[r2SCAN] Ba3Ag2In in Cmmm, #65: shortest Ba–Ag distance = 3.51 Å, shortest Ba–In distance = 3.60 Å
[r2SCAN] LaCu4Al in Cmmm, #65: density ρ = 7.17 g/cc, ΔE vs. competing phases = -4 meV atom⁻¹, crystal binding energy relative to isolated atoms = 4.13 eV atom⁻¹, DOS(EF) = 0.48 per eV per atom